[r²SCAN] Y4RuNi3 (space group I4/mmm): lattice parameter a = 4.771 angstrom, c = 27.05 angstrom, crystal density = 6.826 g/cm³, average nearest-neighbor distance = 2.915 angstrom, shortest Ni–X distance (X in the first shell) = 2.907 angstrom, distance from Ni to its farthest first-shell neighbor = 2.935 angstrom
[r²SCAN] BiInIrO6 (space group P-31c), 600 K: phononic part of the thermal conductivity for heat flow along the crystallographic a axis = 1.2 W/m-K, LTC along the b-axis = 1.2 W/m-K, lattice thermal conductivity κl in the c direction = 1.2 W/m-K
[r2SCAN with spin–orbit coupling] cesium lead carbonate fluoride (space group P-6m2), p-type carriers: thermoelectric power (TEP) at 900 K with doping of 1e+18 per cubic centimetre = 690 uV/K, thermoelectric power (TEP) at 900 K with doping of 1e+19 per cubic centimetre = 492 uV/K, thermoelectric power (TEP) at 900 K with doping of 1e+20 per cubic centimetre = 296 uV/K, thermoelectric power (TEP) at 900 K with doping of 1e+21 per cubic centimetre = 115 uV/K
[r2SCAN+U shifted to the HSE06 gap] Ba2Co(BO3)2 (space group C2/m): optical absorption edge at 1 μm⁻¹ (direct transitions only) = 5.39 eV, calculated absorption threshold measured from the band-gap energy = 0.70 eV, optical absorption edge at 10 μm⁻¹ (direct transitions only) = 5.93 eV, absorption coefficient at 589 nm from direct transitions = 0.00 per μm, photovoltaic efficiency limit of a 0.5 μm film from direct optical transitions = 0.0 %
[r2SCAN+rVV10 and r2SCAN] AgC2O2 (space group P2_1/c): mean LO phonon frequency ωLO = 31 meV
[HSE06 with spin–orbit coupling] InSnSe3 (space group P-1): σ/τ in the direction of maximum conductivity at zero doping and T = 300 K = 190 ×10¹⁸ per Ω m s, σ/τ in the direction of maximum conductivity at zero doping and T = 600 K = 200 ×10¹⁸ per Ω m s, σ/τ in the direction of maximum conductivity at zero doping and T = 900 K = 200 ×10¹⁸ per Ω m s, electrical conductivity divided by relaxation time (undoped, second-best conducting axis, 300 K) = 41 ×10¹⁸ per Ω m s, electrical conductivity divided by relaxation time (undoped, second-best conducting axis, 600 K) = 40 ×10¹⁸ per Ω m s, electrical conductivity divided by relaxation time (undoped, second-best conducting axis, 900 K) = 39 ×10¹⁸ per Ω m s
[r2SCAN+rVV10] C12H19NO2 (space group Cc): V/N = 7.3 A^3/atom
[r2SCAN shifted to the HSE06 gap with spin–orbit coupling] Na4PbSi2Se6 (space group C2): calculated absorption threshold measured from the band-gap energy = 0.32 eV, optical absorption edge at 10 μm⁻¹ (direct transitions only) = 2.90 eV, absorption coefficient at 589 nm from direct transitions = 0.00 per μm, photovoltaic efficiency limit of a 0.5 μm film from direct optical transitions = 9.1 %
[HSE] Al7V24SbO72 (space group P-1): calculated band gap Eg = 2.04 eV
[r2SCAN+rVV10 and r2SCAN] RbNdS2 (space group R-3m): mean LO phonon frequency ωLO = 34 meV
[r²SCAN] Y2Pt4Al3Sn (space group P-4m2): imaginary part of the dielectric constant due to interband transitions at 0.5 eV = 78, imaginary part of the dielectric constant due to interband transitions at 0.75 eV = 74, imaginary part of the dielectric constant due to interband transitions at 1 eV = 43, imaginary part of the dielectric constant due to interband transitions at 1.25 eV = 27, imaginary part of the dielectric constant due to interband transitions at 1.5 eV = 20, imaginary part of the dielectric constant due to interband transitions at 2 eV = 12
[r2SCAN+U] CaCrO3 (space group C2/c): mn* at 6° to the bc-plane normal = 1.3 m₀, effective mass of electrons along the crystallographic b axis = 3.7 m₀, electron effective mass at 6° from the c axis = 4.1 m₀
[r2SCAN with HSE06 band edges] calcium stannate (space group Pnma), Al_Sn: PL FWHM (300 K, electron capture, initial charge 0) = 0.65 eV
[r²SCAN] Sc6FeSb2 (space group P-62m), (10-10) surface: workfunction = 3.28 eV
[r²SCAN] SrMg2ZnGe (space group I4mm): imaginary part of the dielectric constant due to interband transitions at 3 eV = 11, imaginary part of the dielectric constant due to interband transitions at 5 eV = 4.9
[r2SCAN shifted to the HSE06 gap] ordered Ga0.75Al0.25N (space group Pm): optical absorption edge at 1 μm⁻¹ (direct transitions only) = 3.76 eV, calculated absorption threshold measured from the band-gap energy = 0.04 eV, optical absorption edge at 10 μm⁻¹ (direct transitions only) = 4.68 eV, absorption coefficient at 589 nm from direct transitions = 0.00 per μm, photovoltaic efficiency limit of a 0.5 μm film from direct optical transitions = 0.4 %
[GGA-PBEsol] HfTa2TiO8 (space group P2/m), at a pressure of 7.5 GPa: V/N = 11.2 A^3/atom
[r²SCAN] Na4CeSc3Se8 (space group R-3m): ΔHf = -1.85 eV/atom
[rVV10] CeNI (space group P4/nmm) (remark: doubtful): me* = 7.66 m₀
[r²SCAN] Mg2Zr (space group Cmcm): real part of the dielectric constant at a wavelength of 633 nm = -9.9, imaginary dielectric function ε2(633 nm) = 20
[r²SCAN] Mg2AuAl3 (space group P6_3/mmc): calculated band gap Eg = 0.00 eV
[r²SCAN] NbCo3NiAg (space group R3m), at a pressure of 6 GPa: calculated band gap Eg = 0.00 eV
[r²SCAN] Be2GeO4 (space group R-3), (3-1-21) surface: E_surf = 1.54 J/m²
[HSE] ScRuSbO6 (space group P42nm): calculated band gap Eg = 2.47 eV
[r²SCAN] τ-Ni21Al2B6: bulk modulus B0 = 242 GPa
[r²SCAN] SrRhO3 (space group I4/mcm): local magnetic moment on Rh = 0.53 Bohr magnetons
[r²SCAN] Y3CuZrS7 (space group P6_3mc): softest optical mode frequency at q = 0 (negative if unstable) = 14.41 cm-1
[r2SCAN+rVV10] Cu2HgGeTe2S2 (space group C2), neutral V_Cu, Cu-rich growth conditions: formation enthalpy = 0.17 eV
[r2SCAN+rVV10] MoO2(101) (P4_2/mnm)/AlGaN2(100) (Pmc2_1) [wurtzite (11-20)] interface: shortest nearest-neighbour distance across the interface = 1.77 angstrom, interfacial dipole energy = -0.44 eV
[r2SCAN+rVV10 shifted to the HSE06 gap] ordered Sn0.5Ge0.5S (space group Pmn2_1): index of refraction for a-polarized light (589 nm) = 4.52, refractive index at 589 nm for light polarized along b = 4.34, refractive index along the c axis at 589 nm = 3.93
[r²SCAN] Hf2Pt2In (space group P4/mbm): real part of the dielectric constant at a wavelength of 633 nm = 1.1, imaginary dielectric function ε2(633 nm) = 16
[r²SCAN] CuGa5 (space group I4/mcm): second-order elastic constant C11 = 117 GPa, second-order elastic constant C12 = 38.5 GPa, second-order elastic constant C13 = 59.1 GPa, second-order elastic constant C33 = 142 GPa, second-order elastic constant C44 = 19.6 GPa, second-order elastic constant C66 = 25.2 GPa